Calculated properties

Q: What does PBEsol give for Cs4F3Br (Pmmm) (remark: doubtful)?
A: The directionally averaged hole effective mass (harmonic mean) is 0.968 mₑ.

Task: estimate the MN15-L result for InSbSSe2 (P3m1).
Answer: directionally averaged hole effective mass (harmonic mean) 0.574 mₑ